Calculations on MgHg5SeTe5 (P3m1) with MS1 yield a unit-cell volume of 400.2 Å³ and a number of formula units Z of 1.
With r²SCAN+rVV10, we obtain for PbTiSnO6 (P-1) a conventional cell volume (Z = 2) of 213.5 Å³.
Calculations on BaLaAsO (P21/c) with HSE06+D3 yield a volume of the unit cell of 406.2 Å³, a number of atoms in the cell of 16 and a volume per atom of 25.39 Å³.
With PBEsol, we obtain for VMo2Mn6Si3 (C2/m) a unit cell volume (Z = 2) of 275.8 Å³.
Calculations on ScRhZn4 (F-43m) with AM05 yield a cell volume of 339.3 Å³, a number of atoms in the cell of 24 and a volume per atom of 14.14 Å³.
Calculations on Ti2H (C2/m) with HSE06 yield a unit cell volume of 70.61 Å³ and a number of formula units Z of 2.
With r²SCAN+U, we obtain for CaNiAs2O7 (P21/c) a unit cell volume of 570.2 Å³ and a number of atoms in the cell of 44.
Calculations on AlCu (R-3m) with EAM (force field) yield a volume of the conventional unit cell (hexagonal axes, 6 atoms) of 77.89 Å³.
Calculations on LaNi4In (F-43m) with r²SCAN yield a conventional cell volume (24 atoms) of 364.1 Å³.
Calculations on La3Cd2As6 (C2/m) with r²SCAN yield a cell volume of 1094 Å³ and a number of formula units Z of 4.
With PBE, we obtain for GaAlN2 (Pmc21) a unit cell volume (8 atoms) of 89.53 Å³ and a volume per atom of 11.19 Å³.
Calculations on Hf6Se5S (P-62m) with PBEsol yield a unit cell volume of 219.6 Å³, a number of formula units Z of 1 and a volume per atom of 18.30 Å³.